Computed values

* TlClO3 in R3m: HSE06 hybrid DFT magnetic moment 0.00 μB per formula unit
* Hf2Ni in I4/mcm: r2SCAN meta-GGA magnetic moment 0.00 μB per formula unit
* CuAl2-type iron digermanide: DFT-LDA (remark: other calculations of this phase find no net moment) net magnetisation 0.97 μB per formula unit
* Ca2Cl2FeO2 in I4/mmm: GGA-PBEsol (remark: another spin order may be lower) total spin moment per formula unit 3.21 μB
* Ba20Er9NbO36 in P-3: r2SCAN meta-GGA (remark: 4f moments left out) magnetic moment 0.00 μB per formula unit
* Cs5InSn3 in P2_1/m: r2SCAN meta-GGA magnetic moment 0.00 μB/formula unit
* BaIn2S4Se2Si in P3_1: HSE06+D3 total spin moment per formula unit 0.00 μB
* Cu2P4Rb5Ta in P2_1/c: r2SCAN meta-GGA total spin moment per formula unit 0.00 μB
* AgCo3Ni4 in P2/m: optB88-vdW (remark: another spin order may be lower) total spin moment per formula unit 7.33 μB
* SrBr2 in P4/n: r2SCAN+rVV10 magnetic moment 0.00 μB/formula unit
* GeIn2MgN4 in Pmn2_1: r2SCAN+rVV10 total spin moment 0.00 μB per formula unit
* CaGe2La2Pt in C2/m: r2SCAN meta-GGA total spin moment 0.00 μB per formula unit